Formula  Symmetry  Case  Method  Result
Pd3Ag2Au4  C2/m  -  r2SCAN  ΔHf -0.12 eV atom⁻¹
orthorhombic CrV15  Cmmm  -  r2SCAN  density of electronic states at εF 1.47 per eV per atom
orthorhombic CoYGe2 (010) surface  Cmcm  top layer Ge, then Y  r2SCAN  specific surface energy 1.39 J m-2
rhombohedral SnNb3P6O24  R3  -  r2SCAN  onset of opposite-spin states below the top of the valence band 3.59 eV; energy of the other spin channel's band edge above the conduction band minimum 0.12 eV